Simulation summary

With r2SCAN+U+rVV10, we obtain for CsKMoBr6 [P312] a cell volume V (9 atoms) of 364.3 Å³. Calculations on Al7Sb2Te8 [C2] with r2SCAN+rVV10 yield a cell volume V of 2211 Å³, a number of formula units Z of 4 and a volume per atom of 32.51 Å³. Calculations on PbSbO2Cl [Cmcm] with AM05 yield a cell volume V of 376.2 Å³ and a number of atoms in the cell of 20. With hybrid DFT (HSE06), we obtain for MgZrF6 [P4/mmm] a cell volume V (Z = 1) of 134.6 Å³. Calculations on Y5Ag [P4/mmm] with DFT-LDA yield a cell volume V (Z = 1) of 162.4 Å³. With r2SCAN+SOC, we obtain for LaMo2Si2C [P4/mmm] a cell volume V (6 atoms) of 98.36 Å³. Calculations on Sr2CuPdO4 [P4/mmm] with DFT (r2SCAN) yield a cell volume V (8 atoms) of 108.8 Å³ and a volume per atom of 13.60 Å³. With HSE06+D3, we obtain for AgHg2GaSe4 [I-42m] a cell volume V (Z = 2) of 416.3 Å³ and a volume per atom of 26.02 Å³. Calculations on GeSb3Te6 [P2_1/m] with r2SCAN+rVV10 yield a cell volume V of 655.4 Å³ and a number of atoms in the cell of 20. With DFT (r2SCAN), we obtain for HfTaN [Cmmm] a cell volume V of 172.4 Å³, a number of atoms in the cell of 12 and a volume per atom of 14.37 Å³. Calculations on Ni5Ga2P [Pbam] with DFT (r2SCAN) yield a cell volume V of 181.1 Å³ and a number of atoms in the cell of 16. With r2SCAN+SOC, we obtain for CuAl6 [C2/m] a cell volume V (Z = 2) of 213.1 Å³ and a volume per atom of 15.22 Å³. Calculations on zircon-type HfSiO4 with DFT (r2SCAN) yield a cell volume V of 256.4 Å³ and a number of atoms in the cell of 24. Calculations on Cd3Mn2SeTe4 [I-4m2] with DFT (PBEsol) (remark: not the ground state) yield a cell volume V (Z = 2) of 624.7 Å³ and a volume per atom of 31.24 Å³. Calculations on half-Heusler ScNiBi [F-43m] with DFT (PBE) yield a cell volume V (12 atoms) of 245.3 Å³ and a volume per atom of 20.44 Å³. With DFT (r2SCAN), we obtain for K3GaO3 [C2/m] a cell volume V (28 atoms) of 495.3 Å³. Calculations on AcPtSb [P6_3/mmc] with r2SCAN+rVV10 yield a cell volume V (Z = 2) of 161.9 Å³. Calculations on CsTmZnTe3 [Cmcm] with DFT (PBE) yield a cell volume V of 889.2 Å³ and a number of atoms in the cell of 24. With r2SCAN+U, we obtain for OsVO4 [Cmmm] a cell volume V (Z = 2) of 125.2 Å³. Calculations on Ca2Zn2SO3 [Pmm2] with DFT (PBEsol) yield a cell volume V (8 atoms) of 109.8 Å³. With hybrid DFT (HSE06), we obtain for C14 NbFe2 a cell volume V of 171.8 Å³ and a number of atoms in the cell of 12. With DFT (r2SCAN), we obtain for Sr4PdZn3 [Pmm2] a cell volume V (8 atoms) of 242.5 Å³. With DFT (r2SCAN), we obtain for Tb2ScNi2 [C2/m] a cell volume V of 421.4 Å³, a number of atoms in the cell of 20 and a volume per atom of 21.07 Å³. Calculations on RbBa3S4 [Pm-3m] with DFT (r2SCAN) yield a cell volume V (Z = 1) of 270.2 Å³.